Calculated properties

Calculations on ordered CdS₀.₅Te₀.₂₅Se₀.₂₅ (Pm, monoclinic) with Stillinger-Weber (force field) yield a volume of the conventional unit cell (8 atoms) of 221.2 Å³ and a volume per atom of 27.65 Å³.
Calculations on MoMnAs (F4̄3m, cubic) with r²SCAN yield a unit cell volume of 176.4 Å³ and a number of formula units Z of 4.
With MACE-MPA-0 (machine-learned potential), we obtain for ordered Pb₂HgSe₂.₅Te₀.₅ (P3̄m1, trigonal) a unit cell volume (12 atoms) of 348.2 Å³.
Calculations on Cu₄Zn₂SiGeS₄Te₄ (Amm2, orthorhombic) with r²SCAN yield a unit-cell volume of 715.0 Å³, a number of formula units Z of 2 and a volume per atom of 22.34 Å³.
With r²SCAN, we obtain for Au₂ZnGa (P4/mmm, tetragonal) a cell volume V (4 atoms) of 65.92 Å³.
Calculations on BaSr₄O₅ (C2/m, monoclinic) with r²SCAN yield a conventional cell volume of 359.7 Å³ and a number of formula units Z of 2.
With HISS, we obtain for WCo₅ (Cmmm, orthorhombic) (remark: doubtful: the cell isn't fully relaxed) a conventional cell volume of 155.1 Å³, a number of atoms in the cell of 12 and a volume per atom of 12.93 Å³.
With r²SCAN, we obtain for Lu₅Si₃C (P6₃/mcm, hexagonal) a unit-cell volume of 360.7 Å³ and a number of atoms in the cell of 18.
With MS2, we obtain for rutile titanium dioxide a volume of the conventional unit cell of 62.52 Å³ and a number of atoms in the cell of 6.
Calculations on NTe (Cmcm, orthorhombic) with r2SCAN+rVV10 yield a unit cell volume of 150.6 Å³, a number of formula units Z of 4 and a volume per atom of 18.82 Å³.
Calculations on lutetium polonide (Fm3̄m, cubic) with OFR2 yield a unit cell volume (Z = 4) of 232.0 Å³ and a volume per atom of 29.00 Å³.
Calculations on RuZn2Al6 (P-62m) with HSEsol yield a unit-cell volume of 136.0 Å³ and a number of formula units Z of 1.